Simulation summary

Q: What does r²SCAN shifted to the HSE06 gap give for Tl2RuCl2F4 (P-1)?
A: The calculated absorption edge offset above Eg is 0.02 eV, the direct absorption onset at α = 10 μm⁻¹ is 1.85 eV, the direct absorption coefficient at 589 nm is 0.25 per μm and the ideal PCE at 0.5 μm absorber thickness (direct transitions only) is 17.7 %.

Q: What does r²SCAN give for scheelite-type KRuO4?
A: The electric field gradient Vzz at K is -0.182 ×10²¹ V/m², the η of the EFG at K is 0.00, the size of the K NMR quadrupolar coupling CQ is 0.265 MHz, the max. NQR freq. (K) is 0.132 MHz, the electric field gradient Vzz at Ru is -12.8 ×10²¹ V/m² and the η of the EFG at Ru is 0.00.

Task: estimate the HSE result for Y2BrCl2 (C2/m).
Answer: calculated minimum vertical gap between the valence and conduction bands 1.31 eV and calculated Eg (with SOC) 1.20 eV

Task: estimate the MACE-MPA-0 (machine-learned potential) result for La2EuCaMg2 (I4/mmm).
Answer: bulk modulus B 25 GPa

Q: What does r²SCAN+U shifted to the HSE06 gap give for CaVSi4O10 (P4/ncc)?
A: The direct absorption onset at α = 1 μm⁻¹ is 4.54 eV, the calculated absorption edge offset above Eg is 1.26 eV, the direct absorption onset at α = 10 μm⁻¹ is 5.55 eV, the direct absorption coefficient at 589 nm is 0.00 per μm and the ideal PCE at 0.5 μm absorber thickness (direct transitions only) is 0.1 %.

Task: estimate the r²SCAN result for CePdZn (P-62m).
Answer: mean Bader charge on cerium atoms 1.39 e, mean Bader charge on palladium atoms -1.22 e and mean Bader charge on zinc atoms -0.17 e

Task: estimate the r²SCAN+rVV10 result for cubic VN (100)/hexagonal Hf (10-11).
Answer: work of interfacial separation 3.67 J/m², d_min (film–substrate) 2.09 Å and ΔΦ (VN relative to Hf) -0.27 eV

Q: What does r²SCAN with HSE06 band edges give for a Si atom occupying a B lattice site in Ba2(BO3)Br (P-3m1)?
A: The number of unpaired electrons in the +1 charge state is 0.00, the number of unpaired electrons in the 0 charge state is 1 and the number of unpaired electrons in the -1 charge state is 0.00.

Task: estimate the r²SCAN result for Y2FeCo2 (Immm).
Answer: electronic DOS at the Fermi energy 0.65 per eV per atom

Q: What does r²SCAN+rVV10 give for orthorhombic YGe (001)/orthorhombic ZrSi (010)?
A: The work of interfacial separation is 1.93 J/m², the d_min (film–substrate) is 2.45 Å and the ΔΦ (YGe relative to ZrSi) is -1.35 eV.

Task: estimate the HSE06+D3 result for (CH4ON2)2(As4O6) (P42/nmc).
Answer: enthalpy of formation -0.77 eV atom⁻¹

Q: What does r²SCAN+U give for Cs4CdNi3F12 (R-3m)?
A: The maximum phonon wavenumber is 485 cm^-1, the arithmetic mean of the phonon frequencies is 209 cm^-1, the Debye temperature from the mean phonon frequency is 402 K, the widest gap in the phonon density of states is 31 cm^-1, the energy of zero-point lattice vibrations is 38.9 meV per atom and the specific heat at constant volume at 298 K is 0.428 J/g·K.